Calculated properties

compound & space group & functional & result \\
\hline
tetragonal Zr$_{3}$O$_{4}$ & I4/mmm & N12 & unit cell volume 168.7 Å³; number of atoms in the cell 14 \\
monoclinic CrAsPO$_{7}$ & P2$_{1}$ & PBE+U & unit cell volume (20 atoms) 274.0 Å³; volume per atom 13.70 Å³ \\
trigonal HfTiFe$_{4}$ & P-3m1 & MACE-MPA-0 (machine-learned potential) & unit cell volume 163.0 Å³; number of atoms in the cell 12; volume per atom 13.59 Å³ \\
Pt4S3Se5 & P3m1 & rev-vdW-DF2 & unit cell volume 235.7 Å³; number of atoms in the cell 12; volume per atom 19.64 Å³ \\
tetragonal IrRh$_{2}$Sn & I4/mmm & PBEsol & unit cell volume (8 atoms) 120.5 Å³ \\
Y2PtTe & R3m & PET-OMAD-S (machine-learned potential) & unit cell volume (hexagonal axes) 314.3 Å³; number of atoms in the cell 12 \\
orthorhombic perovskite KCaF$_{3}$ & - & r2SCAN & unit cell volume 330.8 Å³; number of atoms in the cell 20; volume per atom 16.54 Å³ \\
perovskite SrHfS$_{3}$ & Pnma & r2SCAN & unit cell volume (20 atoms) 456.0 Å³ \\
ceria (CeO$_{2}$) & - & SCAN & unit cell volume 159.6 Å³; number of atoms in the cell 12; volume per atom 13.30 Å³ \\
monoclinic Ba$_{2}$Cu$_{2}$Cd$_{2}$S$_{5}$ & C2/m & r²SCAN+D3(BJ)-ATM & unit cell volume 500.1 Å³; number of formula units Z 2; volume per atom 22.73 Å³ \\
rhombohedral Sb & R-3m & LDA & unit cell volume (hexagonal axes, 6 atoms) 178.9 Å³ \\
BaIn2ThBr8 & Pmmm & r²SCAN+rVV10 & unit cell volume (12 atoms) 419.3 Å³ \\
monoclinic YTaS$_{4}$ & P2/m & rVV10 & unit cell volume (Z = 1) 139.8 Å³ \\
B25C6N25 & Imm2 & r2SCAN & unit cell volume (Z = 2) 1036 Å³ \\
La2FeAlSe6 & Fm-3m & MACE-MPA-0 (machine-learned potential) & unit cell volume (40 atoms) 929.7 Å³ \\
hexagonal Zr$_{5}$Sn$_{3}$Ge & P6$_{3}$/mcm & r2SCAN & unit cell volume (Z = 2) 386.6 Å³ \\
orthorhombic TaO(BO$_{3}$) & Pmma & HSE06 & unit cell volume (12 atoms) 144.2 Å³ \\
tetragonal YZn$_{2}$Ga$_{2}$ & I4/mmm & N12 & unit cell volume (Z = 2) 176.2 Å³ \\
tetragonal CoNi$_{3}$Si$_{8}$ & P4/mmm & GFN1-xTB (tight binding) & unit cell volume (12 atoms) 174.9 Å³ \\
1T-ZrSe2 & P-3m1 & r2SCAN & unit cell volume (Z = 1) 80.49 Å³; volume per atom 26.83 Å³ \\
tetragonal SnPd$_{2}$Cu & P4/mmm & HSE06 & unit cell volume (Z = 1) 61.80 Å³ \\
hexagonal IrAl$_{3}$ & P6$_{3}$/mmc & PBE & unit cell volume 124.7 Å³; number of formula units Z 2 \\
cubic CdHfF$_{6}$ & Fm-3m & AM05 & unit cell volume 601.7 Å³; number of formula units Z 4 \\
orthorhombic MnFeSn & Pnma & MACE-MPA-0 (machine-learned potential) & unit cell volume (Z = 4) 184.9 Å³ \\
CoPd7Se8 & P-4 & r2SCAN & unit cell volume 316.3 Å³; number of atoms in the cell 16 \\
Sr2HfTiO6 & P4/mmm & mBEEF & unit cell volume 129.7 Å³; number of formula units Z 1 \\
HfMg & P-6m2 & PBE & unit cell volume 43.98 Å³; number of atoms in the cell 2 \\
Cs2PoCl6 & P-3m1 & r²SCAN+rVV10 & unit cell volume (27 atoms) 855.1 Å³ \\
fluorite-type CoSi2 & Fm-3m & r2SCAN & unit cell volume 150.1 Å³; number of formula units Z 4 \\
tetragonal zircon BiVO$_{4}$ & - & revPBE+D3 & unit cell volume 347.0 Å³; number of atoms in the cell 24 \\
cubic Nb$_{3}$Sn & - & r²SCANh & unit cell volume 148.2 Å³; number of atoms in the cell 8 \\
orthorhombic CdMgSe$_{2}$ & Pmc2$_{1}$ & PET-OMat-S (machine-learned potential) & unit cell volume (8 atoms) 227.0 Å³ \\